DFT results

Formula & Space group & Theory & Remark & Result \\
\hline
Ba$_{2}$YCu$_{4}$O$_{8}$ & No. 65 & r2SCAN meta-GGA & - & M$_{tot}$ 0.00 μB per formula unit \\
Ga$_{26}$O$_{3}$N$_{21}$ & No. 6 & r2SCAN meta-GGA & - & magnetic moment 0.00 μB/formula unit \\
Ag$_{3}$NpBr$_{8}$ & No. 166 & r²SCAN+rVV10 & - & total magnetization per formula unit 2.00 Bohr magnetons \\
FeCl$_{2}$ & No. 166 & rev-vdW-DF2 & other calculations of this phase find no net moment & total spin moment per formula unit 4.00 μB \\